{"formula": "Ag5SnSe6", "sg": "C2/m", "xc": "PET-OMat-S (machine-learned potential)", "bulk modulus [GPa]": 46}
{"formula": "tetragonal K3Cu2MgF9", "sg": "P4/mmm", "xc": "r2SCAN", "bulk modulus [GPa]": 85}